Computed values

TiSnGeO6 (space group P-31c, No. 163), conduction electrons by r²SCAN with spin–orbit coupling -> Seebeck coefficient at 900 K (doping 1e+18 per cm³) -713 μV/K, Seebeck coefficient at 900 K (doping 1e+19 per cm³) -515 μV/K, Seebeck coefficient at 900 K (doping 1e+20 per cm³) -320 μV/K, Seebeck coefficient at 900 K (doping 1e+21 per cm³) -144 μV/K
CoAg7 (space group Fm-3m), on the lattice of CoPd7 by PBEsol -> elastic constant C44 97.64 GPa, largest spin moment on one atom 1.291 μB, Poisson's ratio (Hill average) 0.375, longitudinal speed of sound in a polycrystal 5.102 km/s, transverse speed of sound in a polycrystal 2.279 km/s, elastic Debye temperature 316.3 K
CuBr(100) on a ZnSe(100) substrate, coincidence cell 2 by r²SCAN+rVV10 with HSE06 band edges (remark: not checked against measurements) -> valence offset (film less substrate) 0.74 eV, conduction offset (film less substrate) 0.58 eV
Cs2TiBr4Cl2 (space group C2/m, No. 12) by r²SCAN+rVV10 -> formation energy -1.90 eV per atom
AlSiP3 (space group Pnma, No. 62), germanium at the phosphorus position, Wyckoff position 8d at (0.11, 0.06, 0.61) by r²SCAN with HSE06 band edges -> unpaired electrons (charge 0) 1, unpaired electrons (charge -1) 0.00
aluminum arsenide, arsenic-on-aluminum antisite defect by HSE06 -> transition level above valence band (+2/+1) 0.68 eV, transition level below conduction band (+2/+1) 1.41 eV, transition level above valence band (+1/0) 1.15 eV, transition level below conduction band (+1/0) 0.94 eV
Ag2SnTeS2 (space group Cmc21, No. 36) by r²SCAN+rVV10 -> volume 26.7 Å³ per atom
RbTmP4O12 (space group P21/c, No. 14) by r²SCAN with HSE06 band edges (remark: only lower bounds) -> p type limit above valence band 0.59 eV, n type limit below conduction band 2.93 eV
BaRh6Si4 (space group P-6m2, No. 187) by r2SCAN -> resistivity from phonons at 300 K (in the basal plane) 29.57 μΩ cm, resistivity from phonons at 300 K (along c) 26.82 μΩ cm, electron-phonon coupling constant λ 0.236, electrons' mean free path at 300 K 8.635 nm
CsHgScF6 (space group P312) by r2SCAN -> hole mass (in the ab plane) 9.6 m_e, hole mass (along c) 42 m_e
C13H18O3 (space group P21, No. 4) by r²SCAN+rVV10 -> electrons per atom (filled shells, C 2p) 2.8, band centre from the valence band top (filled shells, C 2p) -4.37 eV, electrons per atom (filled shells, H 1s) 0.7, band centre from the valence band top (filled shells, H 1s) -4.97 eV, electrons per atom (filled shells, O 2p) 4.5, band centre from the valence band top (filled shells, O 2p) -3.39 eV
Sb2Te2S (space group R-3m), interstitial H, in the growth that favours it most by r²SCAN+rVV10 with HSE06 band edges -> formation energy with Fermi level at valence band top (charge +1) 1.29 eV, formation energy with Fermi level at valence band top (charge 0) 1.75 eV, formation energy with Fermi level at valence band top (charge -1) 2.29 eV